Compound & Space group & Case & Method & Remark & Result & lab value \\
\hline
Heusler Co2FeSn & Fm-3m & - & DFT (r2SCAN) & - & cell volume per atom 13 Å^3/atom & - \\
NiSbO2I & P2_1/m & - & r2SCAN+U+rVV10 shifted to the HSE06 gap & - & calculated absorption onset relative to the band gap 0.39 eV; energy at which direct absorption first reaches 10 per micrometre 3.47 eV; direct absorption coefficient at 589 nm 0.00 per μm; theoretical maximum power conversion efficiency of a 0.5 μm thick solar cell from direct absorption 11.3 % & - \\
Sr2SnS3F2 & Pnma & - & r2SCAN+D4 & - & calculated band-gap energy 2.5 eV & Sr2SnS3F2 (orthorhombic): band gap = 3.06 eV \\
HfCr3 & C2/m & Sc(Hf) (16-fold site), 1 in 9 & DFT (r2SCAN) & - & density of states N(E) averaged over approximately E_F ± 0.4 eV 0.746 states/eV per atom & - \\
SnB2O3F2 & P31m & - & r2SCAN with spin–orbit coupling & - & spin-splitting energy ΔE (VB) 0.00 meV; magnitude of the conduction-band spin splitting 0.00 meV & - \\
V5Mn4Pd & P4/mmm & - & DFT (r2SCAN) & - & wavelength of the reflectance dip 510 nm; minimum reflectance of the dip 47 % & - \\
BaNbF7 & P21/m & (010) surface, ending in F over F and BaNbF3 & DFT (r2SCAN) & - & E_surf 0.3 J m⁻² & - \\
ordered CuIn0.5Ga0.5SeS & Fmm2 & - & SevenNet-0 (machine-learned potential) & - & lowest zone-centre optic mode frequency (negative when imaginary) 57.41 cm-1 & - \\
Cs2KRbMg2Cd2Sb4 & Fmm2 & +2.4% uniaxial strain along [100] & DFT (PBEsol) & - & ΔE vs. the undeformed cell 2.564 meV per atom; tension-positive uniaxial stress 0.986 GPa & - \\
BaAuGe3 & I4mm & - & DFT (PBEsol) & - & cell volume per atom 22 Å^3/atom & - \\
Sr2LaZn3 & Cmmm & - & DFT (r2SCAN) & - & electron occupation of the 5d subshell per lanthanum atom 3.1; lanthanum 5d band centre (filled states only, Fermi level at zero) -1.56 eV; electron occupation of the 4f subshell per lanthanum atom 0.2; lanthanum 4f band centre (filled states only, Fermi level at zero) -0.79 eV; electron occupation of the 3d subshell per zinc atom 10; zinc 3d band centre (filled states only, Fermi level at zero) -7.21 eV & - \\
SrPd2Sb & Pnma & - & DFT (r2SCAN) & - & magnitude of the Pd quadrupole coupling constant 118 MHz; highest Pd NQR frequency 31.8 MHz; Sb-site V_zz 14.7 ×10²¹ V/m²; EFG asymmetry parameter η at the Sb site 0.40; magnitude of the Sb quadrupole coupling constant 193 MHz; highest Sb NQR frequency 56.2 MHz & - \\
Tl2HgIn2Cl6 & P-1 & - & r2SCAN+rVV10 & - & centroid of the occupied In 5s PDOS (E_VBM = 0) -4.88 eV; electron occupation of the 5p subshell per indium atom 1.5; electron occupation of the 3p subshell per chlorine atom 5.4; centroid of the occupied Cl 3p PDOS (E_VBM = 0) -2.44 eV & - \\
V2Ta2Mo3 & C2/m & - & DFT (PBEsol) & - & formation energy from the elements -0.1 eV atom⁻¹ & - \\
MgZnO2 & I-42d & at 300 K & DFT (r2SCAN) & - & intragrain lattice thermal conductivity along a for a grain size of 100 nm 13 W/(m·K); lattice thermal conductivity along the b axis within a single 100 nm grain 13 W/(m·K); lattice thermal conductivity along the c axis within a single 100 nm grain 14 W/(m·K) & - \\
Sc6SbSe5 & C2/m & - & DFT (r2SCAN) & - & interband part of Im ε(ω) at a photon energy of 3 eV 6.8; interband part of Im ε(ω) at a photon energy of 5 eV 7.4 & - \\
CaY2Cu & P4/mmm & - & DFT (r2SCAN) & - & interband part of Im ε(ω) at a photon energy of 0.5 eV 86; interband part of Im ε(ω) at a photon energy of 0.75 eV 33; interband part of Im ε(ω) at a photon energy of 1 eV 26; interband part of Im ε(ω) at a photon energy of 1.25 eV 17; interband part of Im ε(ω) at a photon energy of 1.5 eV 16; interband part of Im ε(ω) at a photon energy of 2 eV 13 & - \\
uranyl chloride & Pnma & U(i), in equilibrium with the phases into which the crystal would decompose & r2SCAN with HSE06 band edges & further charges may be stable & defect formation energy at the valence band maximum (q = +4) -3.12 eV & - \\
Zr3NbN4 & Pm-3m & on the lattice of Ti3NbN4 & DFT (r2SCAN) & - & density of states N(E) averaged over approximately E_F ± 0.2 eV 0.323 states/eV per atom & - \\
ZnGa2Se3S & P1 & at 600 K & DFT (r2SCAN) & - & phonon thermal conductivity 4.6 W/(m·K); lattice thermal conductivity κ_pure of isotopically pure material 4.6 W/(m·K); lattice thermal conductivity of a polycrystal with 100 nm grains 2.7 W/(m·K); phonon thermal diffusivity 2.6 mm²/s; isochoric heat capacity per unit volume 1.74 MJ/(m³ K); heat-capacity-weighted anharmonic phonon linewidth as a percentage of frequency 2.2 & - \\
Mn2Hg5 & - & (100) film, about 10 Å thick, with Au for the outermost Hg & DFT (PBEsol) & - & density of states N(E) averaged over approximately E_F ± 0.2 eV 0.590 states/eV per atom; spin polarization near the Fermi level -33.93 %; largest local spin magnetic moment μ_spin 3.932 μB & - \\
ordered K0.5Na0.5BH4 & R-3m & - & DFT (r2SCAN) & - & electron occupation of the 3p subshell per potassium atom 6.0; centroid of the occupied K 3p PDOS (E_VBM = 0) -10.94 eV; electron occupation of the 2p subshell per boron atom 2.9; centroid of the occupied B 2p PDOS (E_VBM = 0) -0.81 eV; electron occupation of the 1s subshell per hydrogen atom 1.0; centroid of the occupied H 1s PDOS (E_VBM = 0) -1.99 eV & - \\
Ba3Pd4As4 & Pmmm & - & DFT (r2SCAN) & - & bulk modulus 74 GPa & - \\
Na3Ni3IO8 & R-3m & - & r2SCAN+U & - & average Bader charge of Na 0.87 e; average Bader charge of Ni 1.30 e; average Bader charge of I 3.54 e; average Bader charge of O -1.26 e & - \\